Li8Mg4Hg3ZnP8 [Pm, no. 6] | DFT-r2SCAN | volume of the conventional unit cell 425.5 Å³ | number of atoms in the cell 24 | volume per atom 17.73 Å³
Pb5SeTe4 [I4/mmm] | rev-vdW-DF2 | volume of the conventional unit cell 699.1 Å³ | number of atoms in the cell 20 | volume per atom 34.95 Å³
Fe2B7 [Pbam, no. 55] | DFT-r2SCAN | volume of the conventional unit cell 514.8 Å³ | number of atoms in the cell 72
MgHg2Te3 [Imm2, no. 44] | DFT-r2SCAN | volume of the conventional unit cell (Z = 2) 419.0 Å³
TiGeSe4 [I41/a, no. 88] | DFT-PBEsol | volume of the conventional unit cell 503.1 Å³ | number of atoms in the cell 24 | volume per atom 20.96 Å³
BaSnS3 [Pnma, no. 62] | HSE06+D3 | volume of the conventional unit cell (20 atoms) 468.0 Å³
Zr3TaNi2 [Fd-3m, no. 227] | DFT-r2SCAN | volume of the conventional unit cell (Z = 16) 1713 Å³ | volume per atom 17.84 Å³
Ti3SO5 [P31m, no. 157] | GFN1-xTB (tight binding) | volume of the conventional unit cell 107.4 Å³ | number of formula units Z 1
NaYZr2O6 [Amm2, no. 38] | PET-OMat-S (machine-learned potential) | volume of the conventional unit cell 285.5 Å³ | number of formula units Z 2 | volume per atom 14.28 Å³
GdPt2BeSi [I4mm] | DFT-r2SCAN | volume of the conventional unit cell (10 atoms) 160.6 Å³
potassium tetrafluoropalladate(II) [I4/mmm, no. 139] | revPBE | volume of the conventional unit cell (14 atoms) 264.3 Å³ | volume per atom 18.88 Å³
SrSnSb [P4/nmm, no. 129] | r²SCAN+rVV10 | volume of the conventional unit cell 204.7 Å³ | number of atoms in the cell 6 | volume per atom 34.11 Å³
Bi4OSe4Te [Cm, no. 8] | PBE+D3(BJ) | volume of the conventional unit cell (20 atoms) 564.5 Å³
Ti3GeO8 [I-42m, no. 121] | DFT-r2SCAN | volume of the conventional unit cell 229.9 Å³ | number of atoms in the cell 24
ScTaSbO6 [P42nm, no. 102] | DFT-r2SCAN | volume of the conventional unit cell 218.9 Å³ | number of formula units Z 2
LaAuSi [P63/mmc] | DFT-r2SCAN | volume of the conventional unit cell (Z = 2) 140.4 Å³ | volume per atom 23.40 Å³